Calculated properties

At the r2SCAN meta-GGA level, tetragonal ordered Sn$_{0.5}$Ge$_{0.5}$O$_2$ [#109] (remark: signs depend on the cell's orientation) shows a piezoelectric strain coefficient (d15) of 1.1 pC/N, a piezoelectric strain coefficient (d31) of 0.4 pC/N and a piezoelectric strain coefficient (d33) of -0.4 pC/N.
At the r2SCAN and HSE06 level, ZnMnGa4S8 [C2] (remark: signs depend on the cell's orientation) shows a piezoelectric strain coefficient (d34) of -2.5 pC/N and a piezoelectric strain coefficient (d36) of 0.2 pC/N.
According to r2SCAN+rVV10 and r2SCAN, monoclinic InGa$_2$As$_3$ [#9] (remark: signs depend on the cell's orientation) has a piezoelectric strain coefficient (d31) of -0.8 pC/N, a piezoelectric strain coefficient (d32) of -0.9 pC/N, a piezoelectric strain coefficient (d33) of 1.7 pC/N and a piezoelectric strain coefficient (d35) of -0.1 pC/N.
According to r2SCAN+rVV10 and r2SCAN, triclinic BaAg$_2$SnSeS$_3$ [#1] (remark: signs depend on the cell's orientation) has a piezoelectric strain coefficient (d21) of -1.8 pC/N, a piezoelectric strain coefficient (d22) of 4.9 pC/N, a piezoelectric strain coefficient (d23) of -2.0 pC/N, a piezoelectric strain coefficient (d24) of 2.2 pC/N, a piezoelectric strain coefficient (d25) of 2.3 pC/N and a piezoelectric strain coefficient (d26) of -3.4 pC/N.
According to r2SCAN+rVV10 and r2SCAN, TeSe [P1] (remark: signs depend on the cell's orientation) has a piezoelectric strain coefficient (d21) of -4.3 pC/N, a piezoelectric strain coefficient (d22) of 19.4 pC/N, a piezoelectric strain coefficient (d23) of -2.4 pC/N, a piezoelectric strain coefficient (d24) of 1.6 pC/N, a piezoelectric strain coefficient (d25) of -37.1 pC/N and a piezoelectric strain coefficient (d26) of 95.0 pC/N.
According to r2SCAN and HSE06, Y4MnOS6 [P63mc] (remark: signs depend on the cell's orientation) has a piezoelectric strain coefficient (d15) of -22.2 pC/N, a piezoelectric strain coefficient (d31) of 0.1 pC/N and a piezoelectric strain coefficient (d33) of -1.5 pC/N.
According to r2SCAN meta-GGA, monoclinic Zn$_2$MoO$_4$(TeO$_3$) [#4] (remark: signs depend on the cell's orientation) has a piezoelectric strain coefficient (d34) of 6.3 pC/N and a piezoelectric strain coefficient (d36) of 3.9 pC/N.
At the r2SCAN meta-GGA level, Ag2HgSiSe2S2 [C2] (remark: signs depend on the cell's orientation) shows a piezoelectric strain coefficient (d34) of 22.3 pC/N and a piezoelectric strain coefficient (d36) of -27.4 pC/N.
According to r2SCAN meta-GGA, Be2GeSiN4 [I-4] (remark: signs depend on the cell's orientation) has a piezoelectric strain coefficient (d14) of 0.4 pC/N, a piezoelectric strain coefficient (d15) of -0.2 pC/N, a piezoelectric strain coefficient (d31) of -0.2 pC/N and a piezoelectric strain coefficient (d36) of 0.1 pC/N.
At the r2SCAN+rVV10 and r2SCAN level, orthorhombic Cd$_2$ZnSe$_2$S [#36] (remark: signs depend on the cell's orientation) shows a piezoelectric strain coefficient (d15) of 9.2 pC/N, a piezoelectric strain coefficient (d24) of 9.0 pC/N, a piezoelectric strain coefficient (d31) of 3.3 pC/N, a piezoelectric strain coefficient (d32) of 3.6 pC/N and a piezoelectric strain coefficient (d33) of -7.1 pC/N.
According to r2SCAN meta-GGA, Al2AsP [I-42d] (remark: signs depend on the cell's orientation) has a piezoelectric strain coefficient (d14) of 0.5 pC/N and a piezoelectric strain coefficient (d36) of 0.5 pC/N.
At the r2SCAN+rVV10 and r2SCAN level, trigonal GaAlTeS [#156] (remark: signs depend on the cell's orientation) shows a piezoelectric strain coefficient (d15) of 3.7 pC/N, a piezoelectric strain coefficient (d22) of 2.9 pC/N, a piezoelectric strain coefficient (d31) of 0.2 pC/N and a piezoelectric strain coefficient (d33) of -2.2 pC/N.
According to r2SCAN+rVV10 and r2SCAN, orthorhombic ScInS$_3$ [#36] (remark: signs depend on the cell's orientation) has a piezoelectric strain coefficient (d15) of 9.9 pC/N, a piezoelectric strain coefficient (d24) of 14.1 pC/N, a piezoelectric strain coefficient (d31) of 2.3 pC/N, a piezoelectric strain coefficient (d32) of 2.1 pC/N and a piezoelectric strain coefficient (d33) of -1.1 pC/N.
According to r2SCAN meta-GGA, orthorhombic CsMoO$_3$(IO$_3$) [#33] (remark: signs depend on the cell's orientation) has a piezoelectric strain coefficient (d15) of 24.7 pC/N, a piezoelectric strain coefficient (d24) of 29.3 pC/N, a piezoelectric strain coefficient (d31) of -9.6 pC/N, a piezoelectric strain coefficient (d32) of -6.5 pC/N and a piezoelectric strain coefficient (d33) of 35.2 pC/N.
At the r2SCAN+U and HSE06 level, rhombohedral NiIn$_2$GeO$_6$ [#146] (remark: signs depend on the cell's orientation) shows a piezoelectric strain coefficient (d11) of -0.6 pC/N, a piezoelectric strain coefficient (d14) of 1.6 pC/N, a piezoelectric strain coefficient (d15) of -2.5 pC/N, a piezoelectric strain coefficient (d22) of 0.2 pC/N, a piezoelectric strain coefficient (d31) of 0.6 pC/N and a piezoelectric strain coefficient (d33) of -8.1 pC/N.
At the r2SCAN+rVV10 and r2SCAN level, orthorhombic NaGaCl$_4$ [#19] (remark: signs depend on the cell's orientation) shows a piezoelectric strain coefficient (d14) of -1.0 pC/N, a piezoelectric strain coefficient (d25) of 3.7 pC/N and a piezoelectric strain coefficient (d36) of 15.1 pC/N.
At the r2SCAN meta-GGA level, hexagonal CsAlF$_4$ [#189] (remark: signs depend on the cell's orientation) shows a piezoelectric strain coefficient (d11) of 1.5 pC/N.
According to r2SCAN+U and HSE06, ZnNiSnF6 [P312] (remark: signs depend on the cell's orientation) has a piezoelectric strain coefficient (d14) of -13.3 pC/N and a piezoelectric strain coefficient (d22) of 9.3 pC/N.
At the r2SCAN+U and HSE06 level, orthorhombic BaNiF$_5$ [#19] (remark: signs depend on the cell's orientation) shows a piezoelectric strain coefficient (d14) of 3.3 pC/N, a piezoelectric strain coefficient (d25) of 2.0 pC/N and a piezoelectric strain coefficient (d36) of 1.8 pC/N.
At the r2SCAN+rVV10 and r2SCAN level, Rb3SbS3 [P213] (remark: signs depend on the cell's orientation) shows a piezoelectric strain coefficient (d14) of 4.6 pC/N.
According to r2SCAN meta-GGA, monoclinic Ca$_2$YSbO$_6$ [#7] (remark: signs depend on the cell's orientation) has a piezoelectric strain coefficient (d31) of -5.0 pC/N, a piezoelectric strain coefficient (d32) of -3.1 pC/N, a piezoelectric strain coefficient (d33) of 4.2 pC/N and a piezoelectric strain coefficient (d35) of -14.8 pC/N.
According to r2SCAN meta-GGA, trigonal Li$_2$GeF$_6$ [#150] (remark: signs depend on the cell's orientation) has a piezoelectric strain coefficient (d11) of 1.0 pC/N and a piezoelectric strain coefficient (d14) of -4.0 pC/N.
At the r2SCAN meta-GGA level, cubic HfOSe [#198] (remark: signs depend on the cell's orientation) shows a piezoelectric strain coefficient (d14) of -6.0 pC/N.
According to r2SCAN+rVV10 and r2SCAN, monoclinic CdSbP [#5] (remark: signs depend on the cell's orientation) has a piezoelectric strain coefficient (d36) of -4.1 pC/N.
According to r2SCAN meta-GGA, BaGaON [Pca21] (remark: signs depend on the cell's orientation) has a piezoelectric strain coefficient (d15) of 9.7 pC/N, a piezoelectric strain coefficient (d24) of 8.0 pC/N, a piezoelectric strain coefficient (d31) of 0.6 pC/N, a piezoelectric strain coefficient (d32) of 2.9 pC/N and a piezoelectric strain coefficient (d33) of -2.0 pC/N.
At the r2SCAN meta-GGA level, La6Al2SiS14 [P3] (remark: signs depend on the cell's orientation) shows a piezoelectric strain coefficient (d11) of -0.3 pC/N, a piezoelectric strain coefficient (d14) of -0.7 pC/N, a piezoelectric strain coefficient (d15) of -5.0 pC/N, a piezoelectric strain coefficient (d22) of -0.4 pC/N, a piezoelectric strain coefficient (d31) of -6.4 pC/N and a piezoelectric strain coefficient (d33) of 12.8 pC/N.
According to r2SCAN+U and HSE06, hexagonal BaCo(CO$_3$)F$_2$ [#173] (remark: signs depend on the cell's orientation) has a piezoelectric strain coefficient (d14) of -0.5 pC/N, a piezoelectric strain coefficient (d15) of -0.1 pC/N, a piezoelectric strain coefficient (d31) of 0.1 pC/N and a piezoelectric strain coefficient (d33) of -3.8 pC/N.